1. Br1 K6 O5 Sb1 (F-43m): r2SCAN+rVV10 mean electron effective mass 0.50 m_e